## W3Zn2CdAl6 (Fmmm)
r2SCAN results
volume of the conventional unit cell: 727.1 Å³
number of atoms in the cell: 48
volume per atom: 15.15 Å³

## Lu2Y3In3 (P63/mcm)
r2SCAN results
volume of the conventional unit cell (Z = 2): 451.8 Å³
volume per atom: 28.24 Å³

## Sc2Pd2Pb (P4/mbm)
HSE03 results
volume of the conventional unit cell (Z = 2): 195.7 Å³
volume per atom: 19.57 Å³

## ordered SnSe1.5Te0.5 (P3m1)
r2SCAN+rVV10 results
volume of the conventional unit cell (6 atoms): 162.4 Å³
volume per atom: 27.06 Å³

## ordered Mg0.5Cd0.5S (P4/mmm)
PBEsol results
volume of the conventional unit cell (4 atoms): 74.66 Å³
volume per atom: 18.66 Å³

## Sr2ZrO2Se2 (I4/mmm)
HSE06 results
volume of the conventional unit cell: 287.1 Å³
number of atoms in the cell: 14

## BaSi2 (I41/amd)
PET-MAD-S 1.6 (machine-learned potential) results
volume of the conventional unit cell: 310.6 Å³
number of formula units Z: 4

## Ca2RuIrSn4 (Pm)
PBEsol results
volume of the conventional unit cell: 174.3 Å³
number of atoms in the cell: 8

## BaSrCuP2 (Cmc21)
SevenNet-l3i5 (machine-learned potential) results
volume of the conventional unit cell: 545.8 Å³
number of atoms in the cell: 20

## NaCoNiF6 (P42nm)
PBE+U results
volume of the conventional unit cell (18 atoms): 220.0 Å³
volume per atom: 12.22 Å³

## ordered CrTa0.5Nb0.5O4 (C222)
PBE results
volume of the conventional unit cell (24 atoms): 294.0 Å³

## HfTi3Si2 (Fmm2)
r2SCAN results
volume of the conventional unit cell (24 atoms): 391.2 Å³

## monoclinic CBr4
PET-OMAD-S+D3(BJ) (machine-learned potential) results
volume of the conventional unit cell (Z = 32): 4346 Å³
volume per atom: 27.16 Å³

## Mn6IrPd (P-6m2)
r2SCAN results
remark: doubtful
volume of the conventional unit cell: 91.89 Å³
number of atoms in the cell: 8

## Mg9(CN2)7(OH)2F2 (P-3m1)
r2SCAN+rVV10 results
volume of the conventional unit cell (Z = 1): 384.8 Å³

## Al2W5 (R-3m)
EAM (force field) results
volume of the conventional unit cell (hexagonal axes): 346.2 Å³
number of atoms in the cell: 21

## MgPd2In (Fm-3m)
rVV10 results
volume of the conventional unit cell: 277.8 Å³
number of formula units Z: 4

## Pb5S2Se2Te (C2/m)
PBEsol results
volume of the conventional unit cell: 567.1 Å³
number of formula units Z: 2
volume per atom: 28.35 Å³

## Nb2WSe6 (C2/m)
rVV10 results
volume of the conventional unit cell: 406.9 Å³
number of atoms in the cell: 18

## LaAu2Pt3 (Cmmm)
BEEF-vdW results
volume of the conventional unit cell: 245.9 Å³
number of atoms in the cell: 12

## MoPt (P4/mmm)
MACE-MPA-0 (machine-learned potential) results
volume of the conventional unit cell (2 atoms): 30.83 Å³

## Hg2Zn3S4Se (I-4m2)
PET-MAD-S 1.6 (machine-learned potential) results
volume of the conventional unit cell (20 atoms): 452.3 Å³
volume per atom: 22.62 Å³

## alpha-CuInSe2
PBE results
volume of the conventional unit cell (16 atoms): 406.8 Å³

## Na2In2OSe3 (C2)
PBEsol results
volume of the conventional unit cell: 404.5 Å³
number of formula units Z: 2
volume per atom: 25.28 Å³

## PdSnSb2 (Cmmm)
PBEsol results
volume of the conventional unit cell (Z = 2): 192.7 Å³
volume per atom: 24.09 Å³

## ScIn2Cl4F (P4/mmm)
r2SCAN+rVV10 results
volume of the conventional unit cell: 215.3 Å³
number of formula units Z: 1
volume per atom: 26.91 Å³

## Al2AsP (P-4m2)
LDA results
volume of the conventional unit cell: 85.56 Å³
number of formula units Z: 1
volume per atom: 21.39 Å³

## ordered Ba0.5Sr0.5Zr0.5Ti0.5O3 (F-43m)
MACE-MPA-0 (machine-learned potential) results
volume of the conventional unit cell: 553.7 Å³
number of atoms in the cell: 40

## Li2CAs2 (I4/mmm)
AM05 results
volume of the conventional unit cell (Z = 2): 268.2 Å³

## KV2H7 (Amm2)
r2SCAN results
volume of the conventional unit cell (20 atoms): 211.6 Å³

## Cu16Zn8Si7PoTe32 (P-42m)
HSEsol results
volume of the conventional unit cell: 1691 Å³
number of formula units Z: 1

## AgZn2BO4 (I-42m)
PET-OMat-S (machine-learned potential) results
volume of the conventional unit cell (16 atoms): 173.0 Å³
volume per atom: 10.81 Å³